* 2H-TaSe<sub>2</sub>, strained +3.38% in shear between [1-100] and [0001]: r2SCAN+D3(BJ) lowest ω<sub>opt</sub>(Γ) (< 0 if imaginary) 16.06 cm⁻¹
* Zr4FePt (space group P4/mcc): r2SCAN with spin–orbit coupling magnetic anisotropy constant K -0.67 MJ/m³, total spin magnetisation (μ₀M_spin) 0.15 T
* AgKPS<sub>3</sub> (space group C2/m, No. 12): r2SCAN+rVV10 shifted to the HSE06 gap calculated E<sub>onset</sub> − E<sub>g</sub> 0.07 eV, absorption threshold for vertical transitions at α = 10 μm⁻¹ 3.76 eV, absorption coefficient at 589 nm from direct transitions 0.00 per μm, maximum theoretical PV efficiency for a 0.5-micrometer-thick absorber (direct absorption only) 9.3 %
* zinc-blende ZnSe, uniaxial strain ∥ [001]: +3%, transverse dimensions constant: r²SCAN low-frequency dielectric constant 9.9 [experiment: unstrained ZnSe (cubic, F-43m): static permittivity 9.12 (single crystal, 298 K, constant stress)]
* InTe (space group R-3m, No. 166), I<sub>Te</sub>, at the allowed chemical potentials that minimize its formation energy: r2SCAN+rVV10 with HSE06 band edges (remark: further charges may be stable) charge-state +1 formation energy (E<sub>F</sub> at the VB maximum) 0.39 eV, charge-state 0 formation energy (E<sub>F</sub> at the VB maximum) 1.31 eV, charge-state -1 formation energy (E<sub>F</sub> at the VB maximum) 2.04 eV
* Al<sub>2</sub>Ag<sub>3</sub>Sr (space group Cmcm, No. 63): r²SCAN electronic DOS in a window of about ±0.4 eV centered on the Fermi energy 0.365 states/eV per atom
* MgCm<sub>2</sub>IrO<sub>6</sub> (space group P2<sub>1</sub>/c, No. 14): r²SCAN minimum iridium–oxygen bond distance d<sub>min</sub> 2.00 angstrom, minimum magnesium–oxygen bond distance d<sub>min</sub> 2.04 angstrom, shortest Cm–O bond length 2.33 angstrom
* Ru<sub>2</sub>BaGe<sub>2</sub> (space group Fddd, No. 70): r²SCAN ρ (I ∥ a) at 300 K 64 micro-ohm cm, 300 K resistivity in the b direction 50 micro-ohm cm, ρ (I ∥ c) at 300 K 140 micro-ohm cm
* Ir<sub>3</sub>NdB<sub>2</sub> (space group P6/mmm, No. 191): r²SCAN unscreened intraband plasma energy 4.26 eV, minimum principal-axis bare plasma energy ħω_p,min 3.51 eV, lowest plasmon energy 15.86 eV, solar absorptance at zero transmittance 45 %, visible light transmittance of a 10 nm film 21 %, spectral extent of optical hyperbolicity 0.00 eV
* Cu<sub>2</sub>Y<sub>2</sub>O<sub>5</sub> (space group C2/m, No. 12): r²SCAN Y rms displacement from equilibrium along a, ⟨u_a²⟩^(1/2), at 298 K 0.079 angstrom, square root of the b-axis mean-square displacement of Y at 298 K 0.082 angstrom, √⟨u_c²⟩ of Y at 298 K 0.079 angstrom, Cu rms displacement from equilibrium along a, ⟨u_a²⟩^(1/2), at 298 K 0.092 angstrom, square root of the b-axis mean-square displacement of Cu at 298 K 0.064 angstrom, √⟨u_c²⟩ of Cu at 298 K 0.073 angstrom
* WGdO<sub>4</sub>Cl (space group C2/m, No. 12): r²SCAN V/N 17.9 A^3/atom
* Cu<sub>2</sub>LaMg<sub>2</sub> (space group I4/mmm, No. 139): r2SCAN+SOC electronic DOS in a window of about ±0.2 eV centered on the Fermi energy 0.633 states/eV per atom
* tetragonal Fe<sub>2</sub>B (space group I4/mcm, No. 140): r2SCANh cell parameter a 5.088 angstrom, c lattice constant 4.289 angstrom [experiment: a = 5.1, c = 4.24 Å (CuAl2 type (C16))]
* InCd<sub>2</sub>NaBr<sub>6</sub> (space group R3, No. 146): HSE elastic modulus C<sub>44</sub> 6.79 GPa, highest zone-center phonon frequency of the computed cell 165.8 cm⁻¹, ν<sub>VRH</sub> 0.379, polycrystalline P-wave velocity 2.776 km/s, speed of sound (shear waves, polycrystal) 1.224 km/s, θ<sub>D</sub> from elastic constants 130.6 K
* Ga<sub>8</sub>Te<sub>5</sub>Se<sub>3</sub> (space group Pm, No. 6), Pm atomic arrangement with 36% mixed pairs: rev-vdW-DF2 E<sub>form</sub> -0.39 eV per atom
* NiSnO3 (space group R-3), ion: Cu, by: interstitial, directions: 1: a learned potential (on structures that it relaxed and DFT didn't) lowest barrier to long-range interstitial Cu migration from a machine-learned interatomic potential 1.77 eV
* RbKCs<sub>2</sub>As<sub>6</sub> (space group Fmm2, No. 42): HSE E<sub>form</sub> -0.48 eV per atom
* MgB9N (space group R-3m), B vacancy, site 18h at 0.11 0.89 0.54: r2SCAN with HSE06 band edges N<sub>unpaired</sub> (q = -1) 0.00, N<sub>unpaired</sub> (q = -2) 1
* KCuO<sub>2</sub> (010) grown on CuInSe<sub>2</sub> (110): r2SCAN+rVV10 W<sub>sep</sub> 0.155 J m-2, shortest interfacial contact distance 3.31 angstrom, interface dipole potential -1.07 eV
* α-WO<sub>3</sub> (space group P4/nmm, No. 129): r²SCAN energy separation ΔE to the next valence band 0.30 eV
* MgScZr2 (space group Pmm2), (110) surface, 7.7 Å film: HISS (remark: doubtful: it includes the strain energy of another functional's geometry) surface energy 1.53 J m-2
* Ga<sub>2</sub>SrSiO<sub>6</sub> (space group C2/c, No. 15): r²SCAN (remark: has imaginary modes) ε<sub>∞</sub> 2.97, optical index n 1.72, refractive index anisotropy (Δn) 0.086, sub-bandgap reflectance 0.071, electronic polarisability 12.9 Å³ per formula unit, highest infrared-active longitudinal optical mode frequency 1106 cm⁻¹
* Sn<sub>3</sub>Pd<sub>2</sub>Ca<sub>2</sub>Ge (space group Cm, No. 8): SOGGA calculated electronic band gap 0.00 eV
* AlGa<sub>4</sub>In (space group C2/m, No. 12): r²SCAN unscreened intraband plasma energy 8.14 eV, minimum principal-axis bare plasma energy ħω_p,min 6.97 eV, lowest plasmon energy 13.20 eV, localised surface plasmon Q factor (−ε<sub>1</sub>/ε<sub>2</sub>) for 633 nm light 1.3, solar absorptance at zero transmittance 15 %, visible light transmittance of a 10 nm film 8 %